Within r2SCAN meta-GGA, O₄Sc₃ in Pm-3m is found to have a minimum over directions of the r2SCAN phonon-limited resistivity ρ at 300 K of 16.97 μΩ·cm, a r2SCAN electrical resistivity anisotropy ratio (max/min) of 1.00, a phonon contribution to the electrical resistivity at 77 K (Ziman formula) of 0.61 μΩ·cm, a r2SCAN relative temperature coefficient of the electron-phonon resistivity, d(ln ρ)/dT, at 300 K of 0.493 % per K, a Drude relaxation time at 300 K (r2SCAN) of 14.4 fs and a Drude plasma frequency calculated with r2SCAN of 4.48 eV.